Within r2SCAN meta-GGA, RbRhUS3 (space group Cmcm) is found to have an electronic DOS at the Fermi energy of 0.33 per eV per atom.

Within r2SCAN with HSE06 band edges, La on the Sr site in double perovskite Sr2NdTaO6 (defect formation energy minimized over growth conditions) (remark: further charges may be stable) is found to have a defect formation energy E^f for a mid-gap Fermi level of -1.30 eV.

LaNiRhGaSb (space group P4/nmm) was studied in r2SCAN meta-GGA, where its Sb 5s projected DOS at the Fermi level (states/eV per Sb atom) equals 0.017 and its Sb 5p projected DOS at the Fermi level (states/eV per Sb atom) equals 0.35.

intermetallic LiCo2Rh (space group #99) was studied in r2SCAN meta-GGA, where its density equals 8.06 g/cm³, its decomposition energy (negative if stable) equals 152 meV per atom, its cohesive energy E_c equals 4.05 eV/atom and its Fermi-level density of states equals 0.55 per eV per atom.

Zr4TiC4N (space group #44) was studied in PET-OMat-S (machine-learned potential), where its formation enthalpy equals -1.09 eV/atom.

Within r2SCAN meta-GGA, Hg5O4Cl2 (space group #72) is found to have a hole effective mass along the b axis of 0.75 mₑ, a m_h* (∥ a) of 1.8 mₑ and a hole effective mass along [001] of 6.8 mₑ.

Within HSE06 hybrid DFT, sodium osmium bromide (NaOsBr6) (space group #15) is found to have a theoretical E_g^dir of 1.43 eV.

Within r2SCAN+rVV10 with HSE06 band edges, I4mm Pb2ZrTiO6(110) [perovskite (100)] on P21/c Ca3WO6(001) is found to have a hole barrier from Pb2ZrTiO6 into Ca3WO6 of 1.27 eV.

MgZrCuAu (space group F-43m) was studied in r2SCAN meta-GGA, where its stiffness coefficient c11 equals 153 GPa, its stiffness coefficient c12 equals 102 GPa and its stiffness coefficient c44 equals 63.1 GPa.

Within r2SCAN meta-GGA, GaTaO4 (space group C2/m) (at 300 K) is found to have a κ_ph of 7.3 W/mK, an isotopically pure lattice thermal conductivity of 7.3 W/mK, a lattice thermal conductivity at a grain size of 100 nm of 4.5 W/mK, a thermal diffusivity of the lattice of 2.9 mm²/s, a constant-volume heat capacity of 2.47 MJ/(m³ K) and a heat-capacity-weighted anharmonic linewidth (% of frequency) of 2.2.

Within HSE06 with r2SCAN's spin-orbit shift, a vertical HgI2/WS2 heterostructure of monolayers is found to have a theoretical energy gap of WS2 of 2.04 eV and a theoretical energy gap of HgI2 of 2.56 eV.

Conduction electrons in lead selenide (Pb2Se5) (space group #1) was studied in r2SCAN+SOC (remark: The undoped crystal's own electrons and holes change the coefficient by 10 μV/K or more up to 10¹⁸ per cm³ at 300 K, up to 10¹⁹ at 600 K and up to 10²⁰ at 900 K, and the second set's often at heavier doping and lower temperature too. Those values hang on the gap, and on giving electrons and holes the same relaxation time. r2SCAN usually makes a gap too narrow. HSE06 gives these bands a gap of 0.59 eV), where its S at carrier concentration 1e+18 cm⁻³ and T = 300 K equals -488 uV/K, its S at carrier concentration 1e+19 cm⁻³ and T = 300 K equals -328 uV/K, its S at carrier concentration 1e+20 cm⁻³ and T = 300 K equals -162 uV/K and its S at carrier concentration 1e+21 cm⁻³ and T = 300 K equals -30 uV/K.

intermetallic Ta6PdAu (space group #200) was studied in r2SCAN meta-GGA, where its ε_2 at 3 eV excluding the intraband (Drude) term equals 17 and its ε_2 at 5 eV excluding the intraband (Drude) term equals 9.8.

Electrons in KTl (space group P63/mmc) was studied in HSE06+SOC, where its S at carrier concentration 1e+18 cm⁻³ and T = 300 K equals 19 uV/K, its S at carrier concentration 1e+19 cm⁻³ and T = 300 K equals -52 uV/K, its S at carrier concentration 1e+20 cm⁻³ and T = 300 K equals -78 uV/K and its S at carrier concentration 1e+21 cm⁻³ and T = 300 K equals -60 uV/K.

BaSr(TeO3)2 (space group #4) was studied in r2SCAN+rVV10, where its density equals 5.35 g/cm³, its decomposition energy (negative if stable) equals 13 meV per atom and its cohesive energy E_c equals 4.76 eV/atom.

rubidium cobalt titanium sulfide (Rb2CoTiS4) (space group #70) was studied in r2SCAN+rVV10, where its energy above the convex hull equals 0.0 meV per atom, its cohesive energy E_c equals 4.32 eV/atom and its density equals 3.09 g/cm³.

Within TM, RaPH (space group #160) is found to have a cell volume per atom of 26.2 A^3/atom.

Within PBEsol+DMFT, manganese iron tin fluoride (Mn3FeSn2F12) (space group #5) is found to have a largest screened d-shell local moment in the paramagnetic phase of 4.915 μ_B and a largest instantaneous d-shell magnetic moment of 4.924 μ_B.

ZnHg2TeSe2 (space group #36) was studied in DFT (PBEsol), where its formation enthalpy equals -0.29 eV/atom.

intermetallic TaMnIr2 (space group #123) was studied in r2SCAN meta-GGA, where its average vacancy-set energy equals 1.85 eV.

intermetallic Nb7Rh (space group #166) was studied in r2SCAN meta-GGA, where its shear modulus equals 64.0 GPa, its Young's modulus of elasticity equals 173 GPa, its Poisson ratio (ν) equals 0.35, its density equals 8.99 g/cm³, its bulk modulus equals 190 GPa and its universal anisotropy index A^U equals 0.20.

A S monovacancy in Ba3S4I2 (space group #15) (at (0.2, 0.29, 0.4), Wyckoff 8f, μ_i from equilibrium with the crystal's decomposition phases) was studied in r2SCAN+rVV10 with HSE06 band edges (remark: further charges may be stable), where its defect formation energy E^f for a mid-gap Fermi level equals 0.92 eV.

Within r2SCAN meta-GGA, intermetallic Co2RhGa4 (space group #139) is found to have a largest magnetic moment from the spin density integrated over an atomic sphere of 1.07 μ_B, an average spin splitting in the highest 1 eV of occupied states of 0.121 eV, an avg. spin splitting (CBM to CBM + 1 eV) of 0.11 eV and a max. current spin polarization P_max of 25 %.

Ca2EuSbBr3 (space group #123) was studied in HSE06 hybrid DFT, where its theoretical E_g^dir equals 1.63 eV.